First-principles data

Compound  Symmetry  Method  Result
monoclinic AlSi₃C₃N  No. 6  PET-OMat-S (machine-learned potential)  conventional cell volume 84.48 Å³; number of formula units Z 1
half-Heusler ZrPdGe  -  LDA  unit cell volume (12 atoms) 221.0 Å³
NaRhSSe  R3m  r²SCAN  cell volume V (hexagonal axes) 230.2 Å³; number of atoms in the cell 12; volume per atom 19.19 Å³
Nb4WCr  P4/mmm  r²SCAN  volume of the conventional unit cell 99.33 Å³; number of formula units Z 1
monoclinic C₆H₇Br₄NTi  No. 14  r2SCAN+rVV10  conventional cell volume (Z = 4) 1135 Å³
orthorhombic YbFe₆Ga₆  No. 71  r²SCAN  unit-cell volume 365.8 Å³; number of atoms in the cell 26
tetragonal KLiH₂S₂  No. 115  GGA-PBEsol  cell volume V 116.4 Å³; number of formula units Z 1; volume per atom 19.39 Å³
rhombohedral CsLaSe₂  No. 166  r²SCAN  unit cell volume (hexagonal axes, Z = 3) 437.6 Å³
cubic LaMn₃Rh₄O₁₂  No. 204  GGA-PBE  cell volume V 434.0 Å³; number of formula units Z 2
monoclinic Sr₂LaYO₈  No. 8  SevenNet-l3i5 (machine-learned potential)  unit-cell volume 384.8 Å³; number of formula units Z 2
CuMoO₄-III  -  r²SCAN  unit cell volume 133.6 Å³; number of formula units Z 2
trigonal GePbCSn  No. 156  PET-OMat-S (machine-learned potential)  volume of the conventional unit cell (Z = 2) 187.3 Å³; volume per atom 23.41 Å³
tetragonal Li₂AcPuF₈  No. 82  r2SCAN+U  volume of the conventional unit cell 335.3 Å³; number of atoms in the cell 24; volume per atom 13.97 Å³
tetragonal TiCoAl₂  No. 123  r²SCAN  unit cell volume 54.39 Å³; number of formula units Z 1
tetragonal Ni₂ZnAl  No. 123  r²SCAN  volume of the conventional unit cell (4 atoms) 46.60 Å³
tetragonal Sr₂TaNbN₂O₄  No. 79  HSE  unit cell volume (20 atoms) 265.0 Å³
rhombohedral CuInSn₆  No. 148  GGA-PBEsol  conventional cell volume (hexagonal axes, 24 atoms) 603.2 Å³
MgBi  P212121  r2SCAN+rVV10  cell volume (16 atoms) 475.5 Å³
Hg2Zn3O5  Pc  r2SCAN+rVV10  unit-cell volume 534.8 Å³; number of atoms in the cell 40
rhombohedral RbScO₂  No. 166  PET-OMat-S (machine-learned potential)  unit-cell volume (hexagonal axes) 181.0 Å³; number of formula units Z 3; volume per atom 15.08 Å³
triclinic InAsO₄·H₂O  No. 2  r²SCAN  volume of the conventional unit cell (Z = 2) 198.0 Å³; volume per atom 11.00 Å³
orthorhombic Li(NH₃)BH₄  No. 62  r2SCAN+rVV10  conventional cell volume (Z = 4) 348.8 Å³; volume per atom 8.720 Å³
LiCuAl  P-3m1  r²SCAN  volume of the unit cell 77.94 Å³; number of formula units Z 2; volume per atom 12.99 Å³
orthorhombic KGa₂RuO₆  No. 63  r2SCAN+rVV10  cell volume 577.6 Å³; number of formula units Z 4; volume per atom 14.44 Å³
tetragonal MgSc₂Rh  No. 123  r²SCAN  cell volume 79.90 Å³; number of atoms in the cell 4
Na2Ti2As2O  I4/mmm  HSEsol  unit cell volume 245.1 Å³; number of formula units Z 2
monoclinic La₃Y₅Bi₄As₂Te₂  No. 8  HSE  cell volume 986.4 Å³; number of atoms in the cell 32
cubic TaNi₃  No. 223  PET-OMat-S (machine-learned potential)  unit cell volume (Z = 2) 100.4 Å³; volume per atom 12.55 Å³
alpha-CuAlBr4  P-42c  r²SCAN  cell volume V 350.7 Å³; number of atoms in the cell 12
rhombohedral Pb₂AlAsO₆  No. 146  r2SCAN+rVV10  unit-cell volume (hexagonal axes, Z = 3) 443.4 Å³
chalcopyrite CdSiP₂  -  r²SCAN  volume of the conventional unit cell (Z = 4) 339.9 Å³
CrMoF7  C2  HSE06+D3  unit-cell volume (36 atoms) 464.8 Å³